| Formula | Functional | Remark | Calculated Tauc optical gap [eV] | n (λ = 633 nm) |
|---|---|---|---|---|
| amorphous Ti61La39 oxide | r2SCAN with HSE06's shift | a learned potential made the glass | 4.30 | 2.223 |
| amorphous Si51Mg31B18 oxide | r2SCAN with HSE06's shift | a learned potential made the glass | 6.473 | 1.545 |
| amorphous 75.6HfO2·20.7ZrO2·3.6La2O3 | r2SCAN with HSE06's shift | a learned potential made the glass | 5.359 | 2.081 |